{"formula": "Rb2Mn(SO4)2·6H2O", "sg": "P21/c", "xc": "HSE06", "calculated Eg^dir [eV]": 5.33}
{"formula": "CuHf3InPd2Sn2", "sg": "P3m1", "case": "(11-20) facet", "xc": "r2SCAN", "surface energy [J/m^2]": 1.89}
{"formula": "GePt8Ti2", "sg": "Immm", "xc": "r2SCAN", "density of electronic states at εF [per eV per atom]": 0.23}
{"formula": "TiPdSi", "sg": "P-62m", "case": "(10-10) surface, 9.2 Å film", "xc": "MS-B86bl", "remark": "doubtful: it includes the strain energy of another functional's geometry", "surface energy [J/m^2]": 2.12}